Computed values

Crystal	Space group	Functional	Phonon energy at 50% accumulation of the 77 K electrical resistivity [meV]
Pd2ThGe2	I4/mmm, tetragonal	PBEsol with spin–orbit coupling	8.1
Y3Pd2AgIn3	P-62m	r²SCAN	10
SrPt3P	P4/nmm	r²SCAN	2.9
In3Se2	R-3m	r²SCAN	8.6
Ti7TaN8	Fm-3m	PBEsol with spin–orbit coupling	24
B33 AlZr	-	r²SCAN	15
hafnium tin carbide MAX phase	-	r²SCAN	13
PtSrGe	P2_13, cubic	r²SCAN	9.7